* GeSi4C5 (P3m1): evGW@r²SCAN theoretical bandgap 2.73 eV
* Ca3Pd4Sb2 (C2/m): HSE06 theoretical bandgap 0.00 eV
* TiIrAl₄ (Cmmm, No. 65): PBEsol theoretical bandgap 0.00 eV
* PtPd₅ (C2/m, No. 12): LAK theoretical bandgap 0.00 eV
* CuGa5S8 (P-42m): HSE06 theoretical bandgap 2.22 eV; vs experimental value: CuGa5S8 (amorphous): band gap = 2.0 eV (film, spray-pyrolysed)
* KGaTe2 (I-42d): HSE06 theoretical bandgap 2.20 eV
* PbₓSr₁₋ₓTe (x = 0.257) (Fm3̄m, No. 225), statistically disordered mixed crystal: HSE06 theoretical bandgap 2.83 eV
* ordered In₀.₇₅Ga₀.₂₅P₀.₇₅As₀.₂₅ (Cm, No. 8), (001) plane strained biaxially by +2.4%: GW (G₀W₀@r²SCAN) theoretical bandgap 0.85 eV
* Sr₂YScCu₄Zn₄ (C2/m, No. 12): BLYP theoretical bandgap 0.00 eV
* Co3Rh (Pm-3m): HSE06 theoretical bandgap 0.00 eV
* Zn₂AuGaTe₄ (I4̄2m, No. 121): HSE06 theoretical bandgap 1.33 eV
* NaAsF₆ (Fm3̄m, No. 225): r²SCAN+rVV10 theoretical bandgap 6.45 eV
* La2YLuO6 (P-6m2): PBEsol theoretical bandgap 1.77 eV
* TaPt₆Al (P4/mmm, No. 123): TM theoretical bandgap 0.00 eV
* LaTaON₂ (Fmmm, No. 69): HSE06 theoretical bandgap 1.63 eV; vs experimental value: LaTaON2 (phase not stated): optical gap = 2.0 eV (powder, diffuse reflectance onset)
* Sr2SnBi2 (Immm): BLYP theoretical bandgap 0.00 eV